DFT results

* Al2Au4Hf (R-3m): r²SCAN 400–700 nm absorption cross section per volume of a sphere in water in the small-particle limit 22 μm²/μm³, 700–1350 nm absorption cross section per volume of a sphere in water in the small-particle limit 3.9 μm²/μm³
* Al5Pd4Y2 (Fmmm): r²SCAN 400–700 nm absorption cross section per volume of a sphere in water in the small-particle limit 21 μm²/μm³, 700–1350 nm absorption cross section per volume of a sphere in water in the small-particle limit 5.3 μm²/μm³
* AsNi5Se2 (I4/mmm): r2SCAN+rVV10 400–700 nm absorption cross section per volume of a sphere in water in the small-particle limit 25 μm²/μm³, 700–1350 nm absorption cross section per volume of a sphere in water in the small-particle limit 4.1 μm²/μm³
* Al3Si (Pm-3m): r²SCAN 400–700 nm absorption cross section per volume of a sphere in water in the small-particle limit 2.7 μm²/μm³, 700–1350 nm absorption cross section per volume of a sphere in water in the small-particle limit 0.71 μm²/μm³
* IrRh6Sc (Fm-3m): r²SCAN 400–700 nm absorption cross section per volume of a sphere in water in the small-particle limit 11 μm²/μm³, 700–1350 nm absorption cross section per volume of a sphere in water in the small-particle limit 1.8 μm²/μm³
* ReZn3Zr4 (P4/mmm): r²SCAN 400–700 nm absorption cross section per volume of a sphere in water in the small-particle limit 11 μm²/μm³, 700–1350 nm absorption cross section per volume of a sphere in water in the small-particle limit 4.7 μm²/μm³
* GaGeRu2 (P4/mmm): r²SCAN 400–700 nm absorption cross section per volume of a sphere in water in the small-particle limit 13 μm²/μm³, 700–1350 nm absorption cross section per volume of a sphere in water in the small-particle limit 12 μm²/μm³
* Ni2Sn5 (C2/c): r²SCAN 400–700 nm absorption cross section per volume of a sphere in water in the small-particle limit 9.2 μm²/μm³, 700–1350 nm absorption cross section per volume of a sphere in water in the small-particle limit 2.8 μm²/μm³
* As2Cu2LaO4Te2 (C2/m): r²SCAN 400–700 nm absorption cross section per volume of a sphere in water in the small-particle limit 10 μm²/μm³, 700–1350 nm absorption cross section per volume of a sphere in water in the small-particle limit 6.3 μm²/μm³
* Ag5GaY6 (Cmmm): r²SCAN 400–700 nm absorption cross section per volume of a sphere in water in the small-particle limit 26 μm²/μm³, 700–1350 nm absorption cross section per volume of a sphere in water in the small-particle limit 8.5 μm²/μm³
* Ge2HfNi4Sc2Si2 (Immm): r²SCAN 400–700 nm absorption cross section per volume of a sphere in water in the small-particle limit 14 μm²/μm³, 700–1350 nm absorption cross section per volume of a sphere in water in the small-particle limit 4.9 μm²/μm³
* AgCTi2 (R-3m): r²SCAN 400–700 nm absorption cross section per volume of a sphere in water in the small-particle limit 19 μm²/μm³, 700–1350 nm absorption cross section per volume of a sphere in water in the small-particle limit 5.9 μm²/μm³
* Ba2La4Sb3N2 (I4/mmm): r2SCAN+rVV10 400–700 nm absorption cross section per volume of a sphere in water in the small-particle limit 8.6 μm²/μm³, 700–1350 nm absorption cross section per volume of a sphere in water in the small-particle limit 3.1 μm²/μm³
* AuNb6Pd (Cmmm): r²SCAN 400–700 nm absorption cross section per volume of a sphere in water in the small-particle limit 13 μm²/μm³, 700–1350 nm absorption cross section per volume of a sphere in water in the small-particle limit 2.4 μm²/μm³
* Ga6GeMg2 (Immm): r²SCAN 400–700 nm absorption cross section per volume of a sphere in water in the small-particle limit 4.2 μm²/μm³, 700–1350 nm absorption cross section per volume of a sphere in water in the small-particle limit 1.3 μm²/μm³
* Ag4AlCa2Ga3 (P-4m2): r²SCAN 400–700 nm absorption cross section per volume of a sphere in water in the small-particle limit 31 μm²/μm³, 700–1350 nm absorption cross section per volume of a sphere in water in the small-particle limit 3.9 μm²/μm³
* Ag5InSc6 (Cmmm): r²SCAN 400–700 nm absorption cross section per volume of a sphere in water in the small-particle limit 24 μm²/μm³, 700–1350 nm absorption cross section per volume of a sphere in water in the small-particle limit 11 μm²/μm³
* Nb4C3P (P63/mmc): r²SCAN 400–700 nm absorption cross section per volume of a sphere in water in the small-particle limit 14 μm²/μm³, 700–1350 nm absorption cross section per volume of a sphere in water in the small-particle limit 3.1 μm²/μm³
* LaMgAl (P-62m): r²SCAN 400–700 nm absorption cross section per volume of a sphere in water in the small-particle limit 17 μm²/μm³, 700–1350 nm absorption cross section per volume of a sphere in water in the small-particle limit 3.4 μm²/μm³
* CuNiTa (P-6m2): r²SCAN 400–700 nm absorption cross section per volume of a sphere in water in the small-particle limit 9.0 μm²/μm³, 700–1350 nm absorption cross section per volume of a sphere in water in the small-particle limit 5.2 μm²/μm³
* HfNbZn6 (P4/mmm): r²SCAN 400–700 nm absorption cross section per volume of a sphere in water in the small-particle limit 16 μm²/μm³, 700–1350 nm absorption cross section per volume of a sphere in water in the small-particle limit 6.7 μm²/μm³
* Am3LaN4 (Cmmm): r²SCAN 400–700 nm absorption cross section per volume of a sphere in water in the small-particle limit 15 μm²/μm³, 700–1350 nm absorption cross section per volume of a sphere in water in the small-particle limit 12 μm²/μm³
* Ba3Li2O6Pa (P-3m1): r²SCAN 400–700 nm absorption cross section per volume of a sphere in water in the small-particle limit 1.7 μm²/μm³, 700–1350 nm absorption cross section per volume of a sphere in water in the small-particle limit 5.7 μm²/μm³
* Sr3Ir2In3 (Cmcm): r²SCAN 400–700 nm absorption cross section per volume of a sphere in water in the small-particle limit 22 μm²/μm³, 700–1350 nm absorption cross section per volume of a sphere in water in the small-particle limit 7.7 μm²/μm³